PBEsol, quasi-harmonic to first order, at constant pressure, with the electrons' part, if any gives tetragonal DyCoIn5 (P4/mmm, no. 123) a PBEsol specific heat at constant pressure at 300 K of 175.7 J/(mol K).
PBEsol, quasi-harmonic to first order, at constant pressure predicts that SrAs2O6 (P-31m) has a PBEsol specific heat at constant pressure at 300 K of 162.0 J/(mol K).
PBEsol, quasi-harmonic to first order, at constant pressure, with the electrons' part, if any gives antiperovskite Nd3PbN (Pm-3m) a PBEsol specific heat at constant pressure at 300 K of 121.0 J/(mol K).
PBEsol, quasi-harmonic to first order, at constant pressure, with the electrons' part, if any predicts that orthorhombic TaNiB2 (Pnma, no. 62) has a PBEsol specific heat at constant pressure at 300 K of 74.0 J/(mol K).